Rb2(OH)Br in P21/m, Cl on O's site, in the growth that favours it most by r2SCAN+rVV10 with HSE06 band edges => formation energy with Fermi level at valence band top (charge +1) 0.22 eV, formation energy with Fermi level at valence band top (charge 0) 3.54 eV, formation energy with Fermi level at valence band top (charge -1) 7.17 eV
CaPdP2O7 in Imma, lanthanum substituting for calcium (La_Ca), defect formation energy minimized over growth conditions by r2SCAN with HSE06 band edges (remark: further charges may be stable) => formation energy with Fermi level at valence band top (charge +1) -0.20 eV
ZnSb2O4 in P42/mbc, nickel substituting for zinc (Ni_Zn), defect formation energy minimized over growth conditions by r2SCAN with HSE06 band edges => formation energy with Fermi level at valence band top (charge -1) 4.13 eV, formation energy with Fermi level at valence band top (charge -2) 7.64 eV
Zn4BeS5 in I-4m2, sulfur vacancy defect (Vac_S), 2c site (0, 0.5, 0.25), most favorable growth conditions for this defect by r2SCAN with HSE06 band edges => formation energy with Fermi level at valence band top (charge +2) -1.04 eV, formation energy with Fermi level at valence band top (charge +1) 0.82 eV, formation energy with Fermi level at valence band top (charge 0) 1.93 eV, formation energy with Fermi level at valence band top (charge -1) 4.79 eV, formation energy with Fermi level at valence band top (charge -2) 7.86 eV, formation energy with Fermi level at valence band top (charge -3) 12.35 eV
wurtzite-stannite Cu2HgSiS4, phosphorus substituting for silicon (P_Si), defect formation energy minimized over growth conditions by r2SCAN with HSE06 band edges (remark: further charges may be stable) => formation energy with Fermi level at valence band top (charge +1) -0.30 eV, formation energy with Fermi level at valence band top (charge 0) 1.32 eV, formation energy with Fermi level at valence band top (charge -1) 2.98 eV
alpha-Ga4GeO8, interstitial hydrogen (H_i), defect formation energy minimized over growth conditions by r2SCAN with HSE06 band edges => formation energy with Fermi level at valence band top (charge +1) -2.14 eV, formation energy with Fermi level at valence band top (charge -1) 5.70 eV
Zn2SnSiP4 in I-4, aluminum substituting for silicon (Al_Si), defect formation energy minimized over growth conditions by r2SCAN with HSE06 band edges => formation energy with Fermi level at valence band top (charge 0) 0.91 eV, formation energy with Fermi level at valence band top (charge -1) 0.95 eV
InAsSe3 in Cmc21, Se vacancy, site 4a at 0 0.08 0.34, in the growth that favours it most by r2SCAN+rVV10 with HSE06 band edges (remark: further charges may be stable) => formation energy with Fermi level at valence band top (charge -4) 6.25 eV
Ta2PdS6 in C2/m, Pd vacancy, in the growth that favours it most by r2SCAN+rVV10 with HSE06 band edges (remark: further charges may be stable) => formation energy with Fermi level at valence band top (charge +2) 1.11 eV, formation energy with Fermi level at valence band top (charge +1) 1.35 eV, formation energy with Fermi level at valence band top (charge 0) 1.31 eV, formation energy with Fermi level at valence band top (charge -2) 1.90 eV
Zn3TeSe2 in Cc, nitrogen substituting for selenium (N_Se), at (0.39, 0.25, 0.63) on Wyckoff site 4a, growth optimized to form this defect by r2SCAN+rVV10 with HSE06 band edges => formation energy with Fermi level at valence band top (charge 0) 2.47 eV, formation energy with Fermi level at valence band top (charge -1) 2.53 eV
rooseveltite (BiAsO4), oxygen interstitial (O_i), defect formation energy minimized over growth conditions by r2SCAN with HSE06 band edges (remark: further charges may be stable) => formation energy with Fermi level at valence band top (charge +2) 0.63 eV, formation energy with Fermi level at valence band top (charge +1) 1.77 eV, formation energy with Fermi level at valence band top (charge 0) 2.73 eV, formation energy with Fermi level at valence band top (charge -1) 5.15 eV, formation energy with Fermi level at valence band top (charge -2) 6.93 eV
Be2SnSiAs4 in I-4, silicon-on-tin antisite (Si_Sn), defect formation energy minimized over growth conditions by r2SCAN with HSE06 band edges => formation energy with Fermi level at valence band top (charge 0) 0.03 eV